{"compound": "SrLaGa2", "space_group": "Amm2", "method": "r2SCAN", "remark": "metallic, and in good metals electrons carry most of the heat", "PBEsol Wiedemann-Franz electronic thermal conductivity κel at 300 K [W/mK]": 5.5, "K/G": 1.65, "longitudinal sound velocity [km s⁻¹]": 3.75, "shear-wave speed cs [km s⁻¹]": 2.17, "vm [km s⁻¹]": 2.41, "Debye temperature [K]": 232, "minimum phonon thermal conductivity [W/mK]": 0.47}
{"compound": "K2Mg2AsP", "space_group": "P4mm", "system": "Mg on K's site, site 1b at 0.5 0.5 0.28, in the growth that favours it most", "method": "r2SCAN+rVV10 with HSE06 band edges", "charge-state +1 formation energy (EF at the VB maximum) [eV]": -0.14, "charge-state 0 formation energy (EF at the VB maximum) [eV]": 1.37, "charge-state -1 formation energy (EF at the VB maximum) [eV]": 3.37}
{"compound": "Hf6FeSn2", "space_group": "P-62m", "method": "r2SCAN+rVV10", "near-Fermi-level density of states (DOS, window half-width ≈ 0.4 eV) [states/eV per atom]": 0.788}
{"compound": "YRh on O-terminated diamond(001)", "method": "r2SCAN", "interfacial energy [J m-2]": -6.23}
{"compound": "Pt2Au", "space_group": "I4/mmm", "method": "r2SCAN", "reflectivity at 450 nm [%]": 64, "reflectivity at 550 nm [%]": 69, "reflectivity at 633 nm [%]": 73, "reflectivity at 650 nm [%]": 73}
{"compound": "Li2RuO3", "space_group": "C2/m", "method": "r2SCAN", "density of electronic states at εF [per eV per atom]": 0.024}
{"compound": "CaMnTi(PO4)3", "space_group": "Cc", "method": "r2SCAN+U", "effective mass of electrons at an angle of 2° to the normal of the (100) plane [mₑ]": 0.78, "electron effective mass in a direction tilted 2 degrees from the c axis [mₑ]": 3.1, "effective mass of electrons along the crystallographic b axis [mₑ]": 5.0}
{"compound": "Be2Si7S16", "space_group": "I-42m", "system": "temperature: 300", "method": "HSE06", "largest principal value of the lattice thermal conductivity tensor at 300 K (HSE06, phonon BTE) [W/mK]": 7.26, "average lattice thermal conductivity without isotope scattering at 300 K from the Boltzmann transport equation using HSE06 [W/mK]": 3.79, "Γ_4ph/Γ_total of heat-carrying modes (300 K, BTE, HSE06) [%]": 14.9, "phonon mean-free-path at a normalised accumulated thermal conductivity of 0.5 at 300 K (Peierls–Boltzmann equation, HSE06) [nm]": 28.4, "κph(300 K) along a from HSE06 Boltzmann transport calculations [W/mK]": 2.01, "lattice contribution to the thermal conductivity along b at 300 K (Boltzmann transport, HSE06 hybrid functional) [W/mK]": 2.01}